Calculated properties

Formula & Theory & Remark & Result \\
\hline
cubic MgO(100)/cubic Ca3SnO(100) stack & r²SCAN+rVV10 & - & ideal work of separation (W_sep) 0.617 J m⁻²; shortest nearest-neighbor distance across the interface 1.97 Å; interfacial dipole -0.237 eV \\
trigonal SrGeTeO6(11-20)/cubic GaAs(100) stack & r²SCAN+rVV10 & - & ideal work of separation (W_sep) 1.37 J m⁻²; shortest nearest-neighbor distance across the interface 1.82 Å; interfacial dipole 0.836 eV \\
orthorhombic SnS(100)/tetragonal HgCdTe2(100) [zincblende (110)] stack & r²SCAN+rVV10 & - & ideal work of separation (W_sep) 0.253 J m⁻²; shortest nearest-neighbor distance across the interface 3.49 Å; interfacial dipole -0.123 eV \\
Pm-3n V3Sb(110) on P21/m ZrTe3(001) & r²SCAN+rVV10 & - & ideal work of separation (W_sep) 3.02 J m⁻²; shortest nearest-neighbor distance across the interface 2.53 Å; contact potential difference Φ(V3Sb) − Φ(ZrTe3) -1.16 eV \\
trigonal SnS2(0001)/rhombohedral RbTmS2(10-14) stack & r²SCAN+rVV10 & - & ideal work of separation (W_sep) 0.275 J m⁻²; shortest nearest-neighbor distance across the interface 3.31 Å; interfacial dipole 0.535 eV \\
Ir(001) on LiCl(110) (rock salt structure) & r²SCAN+rVV10 & this method failed a lab check: a work of adhesion's change between two substrates & separation work 0.800 J m⁻²; adhesion energy Wad (capped at twice the metal's surface energy) 0.804 J m⁻²; equilibrium wetting angle θeq 141 ° \\
Pm-3m YPd3(110) on P6222 NbSi2(10-10) & r²SCAN+rVV10 & - & ideal work of separation (W_sep) 3.85 J m⁻²; shortest nearest-neighbor distance across the interface 2.23 Å; contact potential difference Φ(YPd3) − Φ(NbSi2) 0.01 eV \\
cubic YNi2(111)/cubic LiCl(100) stack, lattice match 2 & r²SCAN+rVV10 & this method failed a lab check: work of separation & ideal work of separation (W_sep) 0.583 J m⁻² \\
SiO2(001) (P41212)/rhombohedral CaCN2(01-12) stack & r²SCAN+rVV10 & - & ideal work of separation (W_sep) 1.00 J m⁻²; shortest nearest-neighbor distance across the interface 1.75 Å; interfacial dipole 1.53 eV \\
cubic GaSb(111)A/cubic Mg2Sn(111) stack, lattice match 2 & r²SCAN+rVV10 & - & ideal work of separation (W_sep) 0.942 J m⁻²; shortest nearest-neighbor distance across the interface 2.84 Å; interfacial dipole 0.701 eV \\
orthorhombic TaNi3(100)/orthorhombic CaTi2O4(001) stack & r²SCAN+rVV10 & - & ideal work of separation (W_sep) 2.90 J m⁻²; shortest nearest-neighbor distance across the interface 1.97 Å; contact potential difference Φ(TaNi3) − Φ(CaTi2O4) 2.19 eV \\
Fm-3m Al(111) on Pm-3m TaIr3(111) & r²SCAN+rVV10 & - & ideal work of separation (W_sep) 5.00 J m⁻²; shortest nearest-neighbor distance across the interface 2.54 Å; contact potential difference Φ(Al) − Φ(TaIr3) -1.39 eV \\